compound & symmetry & functional & result \\
\hline
Ca6ZnAl2 & Immm & r²SCAN & unit cell volume 1155 Å³; number of atoms in the cell 36; volume per atom 32.08 Å³ \\
MgZr4Cu & P4/mmm & PET-OMat-S (machine-learned potential) & cell volume 128.1 Å³; number of atoms in the cell 6 \\